First-principles data

Compound  Space group  Theory  Result
Cd1 Ce2 N2 Se2  P4_2/nmc, #137  r2SCAN meta-GGA  volume of the conventional unit cell 292.3 Å³; number of atoms in the cell 14
Ca8Bi5Te  I-4  r2SCAN+rVV10  unit cell volume 876.1 Å³; number of formula units Z 2; volume per atom 31.29 Å³
B4 W1  P6_3/mmc, #194  revPBE  unit cell volume 84.10 Å³; number of atoms in the cell 10; volume per atom 8.410 Å³
Fr3Y(AsO4)2  P-3m1  r2SCAN meta-GGA  unit-cell volume 276.2 Å³; number of formula units Z 1